DFT results

With r2SCAN meta-GGA, we obtain for CoRhCuGe (F-43m) an electronic density of states at the Fermi level N(EF) of 0.32 per eV per atom.
Calculations on LiAlSe₂ (lithium aluminum selenide) (I-42d, #122) with SCAN yield a hole conductivity effective mass (directional harmonic mean) of 0.597 m_e.
Calculations on C₄H₈N₁₀O₈ (P-1, #2) (+1.5% biaxial strain in the (001) plane) with HSE06+D3(BJ) (remark: doubtful) yield a me* of 4.75 m_e.
With r2SCAN+U+rVV10, we obtain for CdI2-type vanadium diiodide (P-3m1, #164) (at 600 K) a median free path of the heat carriers of 22 nm, a median heat-carrier speed of 1.8 km s⁻¹ and a median τ of heat-carrying phonons of 9.9 ps.
With r2SCAN meta-GGA, we obtain for BaRhZn2In (P4/mmm) a colour parameter L* of 72, a CIELAB a* of 0.00, a CIELAB b* of -9 and a chroma (C*ab) of 9.
Calculations on InGeIrO₆ (P-31c, #163) with r2SCAN meta-GGA yield an electric field gradient Vzz at In of -2.25 ×10²¹ V/m², a η of the EFG at In of 0.00, an absolute value of eQV_zz/h at the indium nucleus of 42.1 MHz, a highest ν_NQR(In) of 7.01 MHz, an electric field gradient Vzz at Ge of 2.29 ×10²¹ V/m² and a η of the EFG at Ge of 0.00.
Calculations on FeTa₂F₁₂ (P-1, #2) with r2SCAN+U+rVV10 yield a phonon free energy at 50 K of 54 meV per atom, a phonon free energy at 100 K of 51 meV per atom, a phonon free energy at 200 K of 37 meV per atom, a phonon free energy at 298 K of 14 meV per atom, a phonon free energy at 600 K of -95 meV per atom and a phonon free energy at 1000 K of -296 meV per atom.
With HSE06 hybrid DFT, we obtain for BaPdHgGa (R3m, #160) a volume of 26.4 Å^3/atom.